Computed values

| Compound | Symmetry | Case | Method | Remark | Result |
|---|---|---|---|---|---|
| barium zirconium trisulfide (BaZrS3) | Cmmm, no. 65 | - | r²SCAN+D3(BJ) | - | volume per atom 25.1 Å^3/atom |
| Ta4Nb3Pd | P4/mmm | - | r²SCAN | - | Drude plasma energy ħΩ_p 5.69 eV; r.m.s. Fermi speed 4.91 ×10⁵ m/s; ρ0 × λ 8.00 ×10⁻¹⁶ Ω m²; minimum plasma frequency 4.41 eV; maximum plasma frequency 6.23 eV; product of bulk resistivity and mean free path (ρ0λ) along the optimal axis 6.58 ×10⁻¹⁶ Ω m² |
| La2Rh5Ga2Sn intermetallic | P4/mbm, no. 127 | - | r²SCAN | - | R(450 nm) 42 %; R(550 nm) 52 %; R(633 nm) 54 %; R(650 nm) 53 % |
| Ruddlesden-Popper Ba2ZrO4 | - | - | r²SCAN | - | E_f -3.39 eV atom⁻¹ |
| Gd2In intermetallic | P6_3/mmc, no. 194 | - | r²SCAN | - | Drude plasma energy ħΩ_p 2.80 eV; r.m.s. Fermi speed 3.21 ×10⁵ m/s; ρ0 × λ 21.3 ×10⁻¹⁶ Ω m²; minimum plasma frequency 2.53 eV; maximum plasma frequency 3.28 eV; product of bulk resistivity and mean free path (ρ0λ) along the optimal axis 16.4 ×10⁻¹⁶ Ω m² |
| promethium manganese oxide PmMnO3 | Pnma, no. 62 | - | r²SCAN+U | - | average Bader volume of Pm 15.2 Å^3; average Bader volume of Mn 7.7 Å^3; average Bader volume of O 12.3 Å^3 |
| Sc2Ni3Cu intermetallic | P6_3/mmc, no. 194 | - | r²SCAN | - | DOS at EF 0.51 per eV per atom |
| Ba4AgSb3O12 | Im-3m, no. 229 | p-type carriers | HSE06+SOC | - | Seebeck coefficient S at T = 600 K and doping concentration 1e+18 cm⁻³ 677 μV/K; Seebeck coefficient S at T = 600 K and doping concentration 1e+19 cm⁻³ 479 μV/K; Seebeck coefficient S at T = 600 K and doping concentration 1e+20 cm⁻³ 285 μV/K; Seebeck coefficient S at T = 600 K and doping concentration 1e+21 cm⁻³ 122 μV/K |
| amorphous In55Zn24Zr21 oxide | - | - | r²SCAN+rVV10 | a learned potential made the glass | high-frequency dielectric constant 4.40; relative permittivity εr (static) 18.3 |
| NiAu5 intermetallic | C2/m, no. 12 | - | r²SCAN | - | rigidity modulus 23.2 GPa; Young modulus 66.3 GPa; Poisson coefficient 0.43; ρ 17.5 g cm⁻³; A^U 5.0 |
| ZrNb2Mo intermetallic | P4/mmm, no. 123 | - | r²SCAN | - | volume per atom 18.5 Å^3/atom |
| LaFeB | P4/nmm | - | r²SCAN+SOC | - | iron orbital moment m_orb for S ∥ c 0.042 μ_B; μ_orb of Fe (spins ∥ a) 0.046 μ_B |